Simulation summary

compound; symmetry; case; functional; result
12R-Cs2NaAlF6; -; T = 300 K; r2SCAN; "κ_L,a 1.4 W/m·K; b-axis lattice thermal conductivity 1.4 W/m·K; κ_L,c 1.2 W/m·K"
NaBeAs; P63/mmc; T = 600 K; r2SCAN; "κ_lat 4.1 W/m·K; lattice thermal conductivity κ_l in the absence of isotopic disorder 4.1 W/m·K; polycrystalline lattice thermal conductivity (100 nm grain size) 3.3 W/m·K; phonon thermal diffusivity D_ph 1.9 mm²/s; isochoric volumetric heat capacity 2.12 MJ/(m³ K); C_v-weighted anharmonic phonon linewidth as % of frequency 3.4"